- OPb2Po in P4/nmm: HSE06 cell volume (Z = 2) 224.1 Å³
- CaINiO6 in P312: r2SCAN cell volume 111.2 Å³, number of formula units Z 1
- Cs4NiPtAs4 in C2/m: r2SCAN cell volume (Z = 2) 666.4 Å³
- CrMo2W in P4mm: HSE06 cell volume (Z = 1) 58.09 Å³
- Cd2O5Zn3 in Imm2: MACE-MPA-0 (machine-learned potential) cell volume 280.8 Å³, number of formula units Z 2, volume per atom 14.04 Å³
- Ag2CdGeSe3Te in Cm: r2SCAN+rVV10 cell volume (Z = 2) 436.3 Å³, volume per atom 27.27 Å³
- Hf4InNb8Sb8Si12Te4 in Cmmm: r2SCAN+rVV10 cell volume (Z = 2) 1481 Å³
- BaCdS2 in Pnma: r2SCAN cell volume 436.8 Å³, number of formula units Z 4